Calculated properties

LiHfRhGe (F-43m)
functional: LDA
unit cell volume: 228.5 Å³
number of atoms in the cell: 16